DFT results

MgTiRhAl (F-43m) / r²SCAN / electron Fröhlich coupling constant 0.533 / polaron binding energy E_pol (electron) 16 meV / electron polaron mass 1.5 m₀ / Fröhlich coupling constant α for holes 0.514 / polaron binding energy for holes 16 meV / hole-polaron mass m_pol 1.5 m₀